DFT results

cubic Ti2NbMo (space group F-43m, #216) by r2SCAN => unit cell volume 269.9 Å³, number of atoms in the cell 16
orthorhombic Ti5Ge (space group Cmmm, #65) by PBEsol => unit cell volume 191.1 Å³, number of formula units Z 2
scheelite-type YVO4 by vdW-DF3-opt2 => unit cell volume 283.6 Å³, number of atoms in the cell 24, volume per atom 11.82 Å³
orthorhombic Sb2Se3 by HSE06+D3 => unit cell volume 555.2 Å³, number of formula units Z 4, volume per atom 27.76 Å³
rhombohedral HgP4 (space group R-3m, #166) by HSE06+D3 => unit cell volume (hexagonal axes, Z = 3) 314.7 Å³
orthorhombic Pb2HfTiO6 (space group Amm2, #38) by PBE => unit cell volume 280.1 Å³, number of formula units Z 2, volume per atom 14.00 Å³
Hf2GaN (space group P63/mmc) by LAK => unit cell volume (8 atoms) 125.9 Å³
CsK3V4N8 (space group P-4m2) by r2SCAN => unit cell volume 280.0 Å³, number of formula units Z 1, volume per atom 17.50 Å³